Calculated properties

Task: estimate the r2SCAN result for LaPdAs (P63/mmc).
Answer: modulus of rigidity 42.1 GPa, E-modulus 111 GPa, Poisson ratio (ν) 0.31, crystallographic density Dx 7.90 g/cm^3, bulk modulus B 95.9 GPa and elastic anisotropy (universal index) 0.20

Task: estimate the HISS result for the (110) Pt3Cu surface (P4/mmm, tetragonal) (film thickness 9.7 Å).
Answer: computed band-gap energy 0.00 eV

Task: estimate the HSE06 result for Ba2LuInSe5 (Cmc21, orthorhombic).
Answer: computed Eg (direct) 2.09 eV, computed Eg^SOC 1.96 eV and computed lowest direct energy gap with spin–orbit effects 1.96 eV

Q: What does r2SCAN give for K2PaU3O12 (R-3m)?
A: The net magnetization is 0.06 μ_B/atom.

Q: What does r2SCAN give for Zr6C3N2 (C2/m, monoclinic) (remark: metallic, and in good metals electrons carry most of the heat)?
A: The Wiedemann–Franz electronic thermal conductivity at 300 K is 32 W/(m K), the Pugh's ductility index (B/G) is 1.41, the longitudinal speed of sound is 7.72 km/s, the transverse acoustic velocity is 4.66 km/s, the average sound velocity is 5.15 km/s, the characteristic Debye temperature Θ is 638 K and the minimum lattice thermal conductivity is 1.6 W/(m K).

Task: estimate the HSE06 + SOC result for the interface of InGaAs (68.75% In) with GaAsSb (43.75% Sb), strained to GaP0.3125Sb0.6875 (001).
Answer: band offset CBM(second layer) − CBM(first layer) 0.500 eV, band offset VBM(first layer) − VBM(second layer) -0.309 eV, computed bandgap of the first layer 0.473 eV and computed bandgap of the second layer 0.664 eV

Q: What does r2SCAN give for CsRb2Ga9 (I-4m2, tetragonal)?
A: The electron effective mass in the ab plane is 0.50 m_0 and the electron effective mass along c is 0.57 m_0.

Task: estimate the r2SCAN+rVV10 result for Hg2GaCl5 (P2/c, monoclinic).
Answer: formation energy ΔEcp relative to the most competing phases 12 meV atom⁻¹

Q: What does r2SCAN give for AgIr(SO4)2 (C2/m, monoclinic)?
A: The EFG tensor eigenvalue Vzz for Ag is -5.34 ×10²¹ V/m², the Ag quadrupolar asymmetry parameter ηQ is 0.38, the EFG tensor eigenvalue Vzz for S is -3.26 ×10²¹ V/m², the magnitude of CQ(S) is 5.47 MHz and the frequency of the uppermost S NQR line is 2.75 MHz.

Q: What does r2SCAN give for a neutral Mn antisite on the Ni site (Mn_Ni) (site 2 of 5) in MnFeNi14 (P4/mmm, tetragonal) (32-site supercell, all Δμ = 0 relative to the elemental phases)?
A: The formation energy E_f is -0.87 eV.

Q: What does SevenNet-l3i5 (machine-learned potential) give for cubic double perovskite strontium aluminum niobate?
A: The incompressibility is 167 GPa.

Q: What does r2SCAN + SOC give for hole transport in AgZnRhF6 (P-31c, trigonal) (remark: The holes are so heavy that they may hop rather than move in bands, which the calculation assumes)?
A: The peak relaxation-time-normalized power factor at 300 K is 12 ×10¹⁰ W/(m K² s), the peak relaxation-time-normalized power factor at 600 K is 14 ×10¹⁰ W/(m K² s) and the peak relaxation-time-normalized power factor at 900 K is 14 ×10¹⁰ W/(m K² s).

Q: What does r2SCAN give for Mg4Zn2Ga5 (P2/m)?
A: The (ρλ)_max (worst transport axis) is 11.8 ×10⁻¹⁶ Ω m².

Task: estimate the r2SCAN result for Sc5MgZn3 (P63/mcm, hexagonal).
Answer: (ρλ)_max (worst transport axis) 23.2 ×10⁻¹⁶ Ω m²

Q: What does r2SCAN give for Rb2KIrH6 (Fm-3m)?
A: The heat of formation is -0.46 eV/atom.

Task: estimate the r2SCAN+D3(BJ) result for hafnium trisulfide (P21/m, monoclinic) (applied [100]–[010] shear of +5.4%).
Answer: lowest zone-center optical phonon frequency (negative if imaginary) 71.60 cm⁻¹